Computed values

- MnMgRb2F6 (P4/mmm, No. 123): PBEsol+U (remark: not the ground state) volume of the unit cell (10 atoms) 143.5 Å³
- SrAuSe2O6 (C2/c, No. 15): r2SCAN volume of the unit cell 663.6 Å³, number of atoms in the cell 40
- tin(IV) bromide (P21/c, No. 14): r2SCAN+rVV10 volume of the unit cell 709.2 Å³, number of atoms in the cell 20
- C16H17BrN2O4 (P-1, No. 2): r2SCAN+rVV10 volume of the unit cell 760.0 Å³, number of atoms in the cell 80, volume per atom 9.500 Å³
- Cu5PS4Cl2 (Amm2): r2SCAN volume of the unit cell 409.7 Å³, number of formula units Z 2
- tantalum pentoxide (Cm, No. 8): PBEsol volume of the unit cell 526.8 Å³, number of formula units Z 6
- GaIn5AsP3Sb2 (P1, No. 1): HISS volume of the unit cell 329.4 Å³, number of formula units Z 1
- In4N3P (Pm, No. 6): PET-MAD-S 1.6+D3(BJ) (machine-learned potential) volume of the unit cell 140.4 Å³, number of formula units Z 1
- Pd4Au3Ag (C2/m): PBE volume of the unit cell 264.6 Å³, number of formula units Z 2
- Ni9Pd3CoMn2 (Cm, No. 8): PET-OMat-S (machine-learned potential) volume of the unit cell (30 atoms) 365.0 Å³
- sodium titanium disulfide (P-3m1, No. 164): r2SCAN volume of the unit cell (4 atoms) 72.42 Å³
- Al3In4N7 (R3m, No. 160): r2SCAN+D3(BJ)-ATM+SOC volume of the unit cell (hexagonal axes, 42 atoms) 555.1 Å³, volume per atom 13.22 Å³
- AsS2 (C2): HSE06+D3 volume of the unit cell (Z = 8) 596.4 Å³
- ordered Sc0.5Al0.25In0.25N (Pmmm, No. 47): PBEsol volume of the unit cell (8 atoms) 87.15 Å³
- Hg4Hf3B4 (P-3m1, No. 164): r2SCAN volume of the unit cell (Z = 1) 168.4 Å³
- TlF (P-43m): r2SCAN+rVV10 volume of the unit cell 166.6 Å³, number of atoms in the cell 8
- Mn2CuZn (P4mm): r2SCAN volume of the unit cell 54.12 Å³, number of formula units Z 1
- ordered W0.3125Mo0.6875 (Pm, No. 6): r2SCAN volume of the unit cell (16 atoms) 251.5 Å³
- CdCaO2 (R-3m, No. 166): r2SCAN volume of the unit cell (hexagonal axes, Z = 3) 160.0 Å³
- Sr5CaAg4Hg2 (C2/m): HSE06 volume of the unit cell (24 atoms) 736.3 Å³
- MoTiN (I-4m2, No. 119): PET-MAD-S 1.6 (machine-learned potential) volume of the unit cell 143.6 Å³, number of atoms in the cell 12
- beta-MnS (F-43m): HSEsol volume of the unit cell 171.0 Å³, number of formula units Z 4
- lithium (Cmcm, No. 63): WC volume of the unit cell 81.19 Å³, number of atoms in the cell 4
- Ca2GdPt3As3 (I41md): PBE+U volume of the unit cell (36 atoms) 785.9 Å³
- GaAgCa2 (Amm2, No. 38): r2SCAN volume of the unit cell 211.0 Å³, number of atoms in the cell 8
- PtHfS2 (R-3m, No. 166): PBEsol volume of the unit cell (hexagonal axes, Z = 3) 228.4 Å³
- AlNiAgPt (Pmmm, No. 47): PBEsol volume of the unit cell 55.12 Å³, number of atoms in the cell 4
- ZrHfGe2O8 (Cm, No. 8): PBE volume of the unit cell 303.2 Å³, number of formula units Z 2
- Al2AsN (P-4m2, No. 115): r2SCAN volume of the unit cell (4 atoms) 62.39 Å³
- MgGa2HfO6 (R3): r2SCAN+D3(BJ) volume of the unit cell (hexagonal axes) 311.8 Å³, number of atoms in the cell 30
- ordered Cd0.75Zn0.25Pt (I4/mmm, No. 139): HSE06 volume of the unit cell 262.4 Å³, number of atoms in the cell 16
- Ga2In2P3As (R3m, No. 160): PET-OMAD-S (machine-learned potential) volume of the unit cell (hexagonal axes) 561.8 Å³, number of formula units Z 3